Calculated properties

With r2SCAN+rVV10, we obtain for TlGaO2 (R32, no. 155) a shear modulus of 24 GPa and a Young's modulus of 66 GPa.
With spin-polarised G0W0 from r2SCAN, we obtain for MnFeH4 (P1, no. 1) (start: r²SCAN) a margin from the conduction edge up to the lowest empty d level by G0W0 from r2SCAN of 0.00 eV.
Calculations on AgBiCdF6 (P-6, no. 174) with r²SCAN yield an energy of formation of -2.26 eV per atom.
With r2SCAN+rVV10, we obtain for cristobalite-like germanium diselenide (I-42d, no. 122) a density of 4.73 g/cm³, an energy above competing phases of -34 meV/atom and a cohesive energy of 3.46 eV/atom. In the lab, GeSe2 (orthorhombic) shows a density of 4.345 g/cm³. In the lab, GeSe2 (phase not stated) shows a cohesive energy of 3.14 eV per atom (heats of formation).
With HSE06, we obtain for Ir on Hf's site in amorphous HfO2 (mean over sites) (remark: this method missed its lab check; a learned potential made the glass) a vertical level above valence band (charge -2 to -3) of 5.03 eV, a vertical level below conduction band (charge -2 to -3) of 0.57 eV, a vertical level above valence band (charge -3 to -2) of 2.45 eV and a vertical level below conduction band (charge -3 to -2) of 3.17 eV.
With r²SCAN, we obtain for Co4Nb2O9 (P-3c1, no. 165) an energy of formation of -1.95 eV per atom.
With r²SCAN, we obtain for La(CN2)Cl (P2_1/m, no. 11) an energy above hull of 0.0 meV/atom, a cohesive energy of 5.95 eV/atom and a density of 4.43 g/cm³.
Calculations on Sc2Te (Pnma) (at 600 K) with r²SCAN (remark: metallic, and in good metals electrons carry most of the heat; the lattice part leaves out scattering by electrons, so may be too high) yield a lattice thermal conductivity within one 100 nm grain (a) of 0.77 W/(m K), a lattice thermal conductivity within one 100 nm grain (b) of 1.3 W/(m K) and a lattice thermal conductivity within one 100 nm grain (c) of 0.93 W/(m K).
With HSE06, we obtain for LaLuY2O6 (Pm, no. 6) (uniaxial strain ε = +0.5% along [100]) a calculated band gap of 5.43 eV.
Calculations on Y4GeSe3 (I4/mmm, no. 139) with r²SCAN yield a states at the Fermi level of 0.33 per eV per atom.
With r²SCAN, we obtain for terbium ruthenate pyrochlore a mean spins with what they induce (Ru) of 1.86 μB.
With r²SCAN, we obtain for Pr2Pd2Pb (P4/mbm) a field gradient Vzz (Pd) of 12.0 ×10²¹ V/m², a field gradient's asymmetry (Pd) of 0.02, a quadrupole coupling size (Pd) of 192 MHz, a highest NQR line (Pd) of 57.6 MHz, a field gradient Vzz (Pb) of 17.4 ×10²¹ V/m² and a field gradient's asymmetry (Pb) of 0.00.
With r²SCAN, we obtain for Au3Al (Pm-3m, no. 221) a net moment of 0.00 μB per atom.
Calculations on strontium zirconate (P6_3/mmc, no. 194) with HSE06 yield a highest zone-centre vibration of the computed cell of 887.6 cm⁻¹.
Calculations on CuGa2Se3I (Cm) with r2SCAN+rVV10 yield a mean electron mass of 0.21 electron masses.
With r2SCAN+rVV10, we obtain for La2AsN (P2/c) an elastic constant (C11) of 99.2 GPa, an elastic constant (C12) of 18.6 GPa, an elastic constant (C13) of 25.3 GPa, an elastic constant (C22) of 105 GPa, an elastic constant (C23) of 24.0 GPa and an elastic constant (C33) of 153 GPa.